DFT results

compound	space group	functional	remark	Fermi-level limit for hole doping measured upward from the top of the valence band [eV]	n-type doping limit (E_CBM − E_F) [eV]
O14 Pb5 Ti5	P1, triclinic	r2SCAN with HSE06 band edges	Its two limits cross in one growth, so at every Fermi level some native defect's formation energy is below zero, and by these energies the crystal would disorder or decompose in that growth	1.89	2.86
Sc2CF2	P-3m1	r2SCAN+rVV10 with HSE06 band edges	-	0.52	-1.19
Na2 O5 Te2	C2/c, monoclinic	r2SCAN with HSE06 band edges	-	0.88	1.37
AgZn2InTe4	I-42m	r2SCAN+rVV10 with HSE06 band edges	-	0.24	0.55